{"formula": "cubic HfPtCuGa", "sg": "F-43m", "xc": "r2SCAN", "ε′(633 nm)": -7.2, "ε_2 at 633 nm": 27}
{"formula": "monoclinic Ba2AgIn2", "sg": "C2/m", "xc": "r2SCAN", "ε′(633 nm)": -1.7, "ε_2 at 633 nm": 13}
{"formula": "ZrSeCl", "sg": "Pmmn", "xc": "r2SCAN+rVV10", "ε′(633 nm)": 3.8, "ε_2 at 633 nm": 0.71}
{"formula": "tetragonal La2Ir4SnAs3", "sg": "P-4m2", "xc": "r2SCAN", "ε′(633 nm)": 2.2, "ε_2 at 633 nm": 17}
{"formula": "orthorhombic Y2Zn3Sn", "sg": "Pmm2", "xc": "r2SCAN", "ε′(633 nm)": -2.0, "ε_2 at 633 nm": 14}
{"formula": "triclinic Ag2PTeSe4", "sg": "P1", "xc": "r2SCAN+rVV10", "ε′(633 nm)": 9.5, "ε_2 at 633 nm": 9.5}
{"formula": "tetragonal TaRh4Zn3", "sg": "P4/mmm", "xc": "r2SCAN", "ε′(633 nm)": 11, "ε_2 at 633 nm": 23}
{"formula": "tetragonal MgHfCo2", "sg": "P4/mmm", "xc": "r2SCAN", "ε′(633 nm)": 2.3, "ε_2 at 633 nm": 21}